Simulation summary

r²SCAN predicts that Sn2Zn2AsP3 (C2) has a largest electro-optic tensor element rij of 3.24 pm/V, a maximum n³r of 122 pm/V and a largest electro-optic n³r normalised to the permittivity along the field of 9.05 pm/V.